First-principles data

With PBE+D3(BJ), we obtain for a sheet of 4H-SnS2 (P63mc) (4 layers) a cleaving energy of 0.3 J m⁻².

With LDA, we obtain for a 2D form of PdPtSe2S2 (P-1) (2-layer) a cleaving energy of 0.4 J m⁻².

Calculations on a 2D form of AgPb4O4Cl (P4/n) (1 layer thick) with rev-vdW-DF2 yield a cleaving energy of 0.5 J m⁻².

With PBE+D3, we obtain for a sheet of SnSSe (P21/m) (1 layer) a cleaving energy of 0.3 J m⁻².

Calculations on a sheet of δ-GaSe (P63mc) (1 layer) with MACE-MPA-0+D3(BJ) (machine-learned potential) yield a cleaving energy of 0.3 J m⁻².

With r2SCAN+D3(BJ), we obtain for a sheet of TiPt2S2Se4 (Cm) (2 layers) a cleaving energy of 0.4 J m⁻².

With PET-MAD-S 1.6+D3(BJ) (machine-learned potential), we obtain for a 2D form of WMoSe4 (Pmma) (2-layer) a cleaving energy of 0.5 J m⁻².

With rVV10, we obtain for a 2D form of MgSn2GeO4 (Pm) (2-layer) a cleaving energy of 0.5 J m⁻².

Calculations on a sheet of In2TeSe (Cm) (2 layers) with PET-OMat-S+D3(BJ) (machine-learned potential) yield a cleaving energy of 0.3 J m⁻².

Calculations on a 2D form of ZrSSe (C2/m) (2-layer) with LDA yield a cleaving energy of 0.3 J m⁻².

Calculations on a 2D form of WSSe (R3m) (3-layer) with SevenNet-0+D3(BJ) (machine-learned potential) yield a cleaving energy of 0.6 J m⁻².

With rev-vdW-DF2, we obtain for a 2D form of BN (P-6m2) (3-layer) a cleaving energy of 0.4 J m⁻².

Calculations on a sheet of 1T-HfSe2 (P-3m1) (2 layers) with MACE-MPA-0+D3(BJ) (machine-learned potential) yield a cleaving energy of 0.5 J m⁻².

Calculations on a 2D form of ZrSeTe (P3m1) (5-layer) with PBE+D3(BJ) yield a cleaving energy of 0.5 J m⁻².

Calculations on a 2D form of HfPtS4 (P2/m) (1 layer thick) with optB88-vdW (remark: doubtful: the cell's symmetry or starting geometry may have kept it from a lower structure) yield a cleaving energy of 0.4 J m⁻².

Calculations on a sheet of CaCl2 (R-3m) (1 layer) with rev-vdW-DF2 yield a cleaving energy of 0.2 J m⁻².